compound  symmetry  method  remark  result
VBBiO  P4/nmm, tetragonal  r²SCAN  another spin order may be lower  magnetic moment 1.89 μB/formula unit
CeIrAl4Sn2  P4/mmm, tetragonal  LDA  another spin order may be lower  total spin moment 0.91 μB per formula unit
Ti2TlC MAX phase  -  PBEsol  -  net moment per formula unit 0.00 μB
Li2PdSe2  Immm  r²SCAN  -  magnetic moment 0.00 μB per formula unit
KCo2Se2  I4/mmm, tetragonal  PBEsol  other calculations of this phase find no net moment  total magnetic moment 1.78 μB per formula unit
anti-ThCr2Si2-type Er2BiO2  -  HSE06  other calculations of this phase find no net moment  magnetic moment 5.95 μB per formula unit
TaPdAl  P-62c, hexagonal  r²SCAN  -  total magnetic moment 0.00 μB/formula unit
KCaCu2H6  Fm-3m, cubic  r²SCAN  -  magnetic moment 0.00 μB/formula unit
Ni4Zn3Al  Im-3m  r²SCAN  -  magnetic moment 0.00 μB/formula unit
Fe3Ni7  C2/m, monoclinic  HSE06  -  net magnetic moment per formula unit 15.44 μB
L12 YPd3  Pm-3m  PBE  -  net moment per formula unit 0.00 μB
Y2CuPO2  P63/mmc, hexagonal  r²SCAN  -  magnetic moment per formula unit 0.00 μB